First-principles data

1. silver(II,III) oxide (Ag₃O₄) (Pm3̄n): PBE elastic shear modulus 15 GPa, tensile modulus 44 GPa
2. kagome Fe₃Sn₂: r²SCAN elastic shear modulus 44 GPa
3. Li₃Nb₂B₆ (P6̄m2): r²SCAN elastic shear modulus 52 GPa, tensile modulus 125 GPa
4. KLiTe (P4/nmm): PBE elastic shear modulus 11.9 GPa, tensile modulus 30 GPa
5. Cs₂ZnMnF₆ (Fm3̄m): r²SCAN elastic shear modulus 36 GPa, tensile modulus 92 GPa
6. CaLa₄Ti₄O₁₅ (P3̄c1): r²SCAN elastic shear modulus 84 GPa, tensile modulus 216 GPa
7. LiPdCuAu (P4/nmm), no spin: r²SCAN elastic shear modulus 38 GPa, tensile modulus 99 GPa
8. EuPtBi (P6₃/mmc): r²SCAN elastic shear modulus 18 GPa, tensile modulus 49 GPa
9. YAu₄ (I4/m): r²SCAN elastic shear modulus 28 GPa, tensile modulus 77 GPa
10. Sc₂OS (P6₃/mmc): PBE elastic shear modulus 88 GPa, tensile modulus 216 GPa
11. SrEuPt2P2 (P-3m1): r²SCAN elastic shear modulus 42 GPa, tensile modulus 111 GPa
12. Nd₂ZnGa (P4/mmm): r²SCAN elastic shear modulus 29 GPa, tensile modulus 74 GPa
13. TiMoReB₆ (R3m), spin-paired calculation: r²SCAN elastic shear modulus 235 GPa, tensile modulus 562 GPa
14. β-copper(I) thiocyanate (P6₃mc): r²SCAN elastic shear modulus 16 GPa, tensile modulus 44 GPa
15. CrNi₃B₄ (Cmc2₁): r²SCAN elastic shear modulus 135 GPa, tensile modulus 346 GPa
16. ScNbSb (I4/mmm): r²SCAN elastic shear modulus 50 GPa, tensile modulus 131 GPa